Computed values

formula; space group; theory; remark; result
Mo₂VTe₆; C2/m; optB88-vdW; other calculations of this phase find no net moment; net moment per formula unit 1.65 μB
UPdIn; P-62m; r2SCAN meta-GGA; other calculations of this phase find no net moment; magnetic moment 2.67 μB/formula unit
Co₂BiO₆; P3̄1m; r²SCAN-L; -; magnetic moment per formula unit 1.39 μB
K2CuV2O8; P4bm; r²SCAN+U; -; total magnetization per formula unit 0.00 Bohr magnetons
CdGa2ZrO6; C2/c; r2SCAN meta-GGA; -; magnetic moment 0.00 μB per formula unit
Sb₂CoFeO₆; R3; DFT (PBEsol); "doubtful; another spin order may be lower"; net moment per formula unit 4.99 μB
Mn₂Au₃Cu; P4/mmm; PBEsol+SOC; -; net magnetic moment 0.01 μB per formula unit
Ag₂MgO₂; R3̄m; r2SCAN meta-GGA; -; total magnetization per formula unit 0.00 Bohr magnetons